Calculated properties

spurrite Ca5Si2O11C, N_O defect, 4e site (0.26, 0.7, 0.21) / r2SCAN with HSE06 band edges (remark: further charges may be stable) / number of unpaired electrons per defect of charge 0 1 / number of unpaired electrons per defect of charge -1 0.00
orthorhombic RhSbS3 (#62), S_Sb defect, growth conditions giving the lowest defect formation energy / r2SCAN with HSE06 band edges / energy of defect formation with the Fermi level at the gap centre 1.33 eV
orthorhombic AuNi2 (#71) / r2SCAN / enthalpy of formation 0.12 eV/atom
Ag5HgSbO6 (P-31c), 121Sb Mössbauer spectrum / r2SCAN / Sb isomer shift relative to InSb 7.17 mm/s / quadrupolar coupling constant at the Sb nucleus 0.29 mm/s / electric field gradient Vzz at Sb -0.65 ×10²¹ V/m² / electric field gradient asymmetry η at the antimony nucleus 0.00